Calculations on La₂ZnO₄ (Pnma) with r²SCANh yield a total magnetic moment of 0.00 μB per formula unit. With rev-vdW-DF2, we obtain for CaTi₂O₄Cl₂ (I4/mmm) a total magnetic moment of 0.00 μB per formula unit. Calculations on UNBr (P4/nmm) with r²SCAN+D3(BJ) yield a total magnetic moment of 2.00 μB per formula unit. With r²SCAN+rVV10, we obtain for FeGeTe₃ (Cmc2₁) a total magnetic moment of 0.00 μB per formula unit. With DFT (PBE), we obtain for Mn₃Al (Fm3̄m) (remark: not the ground state; doubtful: the run may have ended in a false, metastable or unconverged electronic or spin state) a total magnetic moment of 3.00 μB per formula unit. Calculations on MgZnSe2 (Pmc21) with DFT (r2SCAN) yield a total magnetic moment of 0.00 μB per formula unit. With DFT (r2SCAN), we obtain for Fe₅Co₄Ge (R3̄m) a total magnetic moment of 20.05 μB per formula unit. Calculations on SrFePt (Imma) with DFT (PBE) (remark: another spin order may be lower) yield a total magnetic moment of 2.61 μB per formula unit. With DFT (r2SCAN), we obtain for HfF4 (P42/m) a total magnetic moment of 0.00 μB per formula unit. With DFT (r2SCAN), we obtain for NaPrMn₂O₆ (I4/mmm) (remark: 4f moments left out) a total magnetic moment of 0.00 μB per formula unit. Calculations on MgPdAl (Cmcm) with DFT (r2SCAN) yield a total magnetic moment of 0.00 μB per formula unit. With DFT (r2SCAN), we obtain for Mo₂FeCoPt₄ (P4/mmm) (remark: the magnetic order is undecided) a total magnetic moment of 0.00 μB per formula unit. Calculations on MgSc2Te4 (P-3m1) with r²SCAN+rVV10 yield a total magnetic moment of 0.00 μB per formula unit. Calculations on ZnNbF₆ (Fm3̄m) with DFT (r2SCAN) (remark: the magnetic order is undecided) yield a total magnetic moment of 0.00 μB per formula unit. Calculations on NdMgAsO (P4/nmm) with r²SCAN+rVV10 (remark: 4f moments left out) yield a total magnetic moment of 0.00 μB per formula unit. With DFT (r2SCAN), we obtain for BaLaThTe₃ (P3m1) a total magnetic moment of 0.00 μB per formula unit. Calculations on Pb₂NiO₃F (P4/nmm) with hybrid DFT (HSE06) (remark: another spin order may be lower) yield a total magnetic moment of 1.10 μB per formula unit. Calculations on Ca₂La₂O₅ (Cmce) with hybrid DFT (HSE06) yield a total magnetic moment of 0.00 μB per formula unit. Calculations on Ca₉Pd (Cmcm) with DFT (r2SCAN) yield a total magnetic moment of 0.00 μB per formula unit. Calculations on Ba₂La₂Cu₂ZnSiO₁₀ (Cc) with DFT (r2SCAN) yield a total magnetic moment of 0.00 μB per formula unit. With r²SCAN+rVV10, we obtain for La₂YAlO₆ (Cmc2₁) a total magnetic moment of 0.00 μB per formula unit. Calculations on Ni₈Sn (I4/mmm) with DFT (r2SCAN) yield a total magnetic moment of 4.19 μB per formula unit. Calculations on MnTa2S4 (P-3m1) with r²SCAN+rVV10 yield a total magnetic moment of 0.00 μB per formula unit. With DFT (r2SCAN), we obtain for CrZnAl₂ (P4/mmm) a total magnetic moment of 2.9 μB per formula unit.